Simulation summary

According to r²SCAN, Sr3LaWN5 in Pna21 has a V/N of 18.1 Å³ per atom.
According to r2SCAN+rVV10, C13H9ClCu2N4 in P-1 has a formation energy relative to the convex hull of 244 meV atom⁻¹, a cohesive energy of 5.16 eV atom⁻¹ and a crystal density of 2.08 g/cm³.
At the r²SCAN level, ScHgGaAl in Pmmm, No. 47 shows a V/N of 18.4 Å³ per atom.
According to r²SCAN, Ti2VGe in P4/mmm, No. 123 has a magnetization M of 0.00 Bohr magnetons per atom.
At the r2SCAN+U level, K4MnMo4O15 in P-3, No. 147 shows a phonon free energy F_ph(50 K) of 63 meV atom⁻¹, a phonon free energy F_ph(100 K) of 61 meV atom⁻¹, a phonon free energy F_ph(200 K) of 47 meV atom⁻¹, a phonon free energy F_ph(298 K) of 26 meV atom⁻¹, a phonon free energy F_ph(600 K) of -76 meV atom⁻¹ and a phonon free energy F_ph(1000 K) of -267 meV atom⁻¹.
At the r²SCAN level, SrPt4As6 in C2/c, No. 15 (remark: without LO-TO splitting) shows an ω_max(Γ) of 283 1/cm.
According to r²SCAN, CsScC2S6 in R-3, No. 148 has a crystal density of 2.461 g/cm³, a mean nearest-neighbor separation of 1.984 Å, a cell length a of 5.982 Å, a c of 25.75 Å and an average Sc-site bond length (6 nearest neighbors) of 2.609 Å.
At the r²SCAN level, BaPdAg2In in Imm2, No. 44 shows an In 5s PDOS per atom integrated over occupied states of 1.5, a mean energy of the filled indium 5s states measured from the Fermi level of -5.34 eV, an In 5p PDOS per atom integrated over occupied states of 2.3 and a mean energy of the filled indium 5p states measured from the Fermi level of -2.53 eV.
According to HSE, the complex formed by substitutional scandium on the aluminum site and a nitrogen interstitial (Sc_Al–N_i) in wurtzite AlN in P63mc, No. 186 (remark: shallow levels aren't counted) has a most positive stable net charge of 2 e and a lower limit of the stable charge-state range of -3 e.
At the r²SCAN level, Y3Ag2 in I4/mmm, No. 139 shows an electric field gradient (EFG) V_zz at silver nuclei of -1.14 ×10²¹ V/m² and an electric field gradient asymmetry η at the silver nucleus of 0.00.
According to r²SCAN, CaIrGa3Al in Pmma has an ε_2^inter(0.5 eV) of 18, an ε_2^inter(0.75 eV) of 12, an ε_2^inter(1 eV) of 13, an ε_2^inter(1.25 eV) of 13, an ε_2^inter(1.5 eV) of 16 and an ε_2^inter(2 eV) of 31.
At the AM05 level, La2InGe in Amm2, No. 38 shows a V/N of 28.8 Å³ per atom.
According to r2SCAN+rVV10, the Im-3m W(100)/P63mc ZnO(10-10) interface (remark: this method failed a lab check: work of separation) has a work of separation per unit area of 2.83 J m-2.
According to r²SCAN, BaSn2O3 in C2/c, No. 15 has a stiffness coefficient c46 of -1.5 GPa.
At the SevenNet-l3i5 (machine-learned potential) level, FeRh3Al2 in P4/mmm shows a heat of formation of -0.73 eV atom⁻¹.
According to r²SCAN, ScNi3Al2 in P6/mmm has a L* value of 77, an a* value of -1, a colour coordinate b* of 12 and a C*_ab of 12.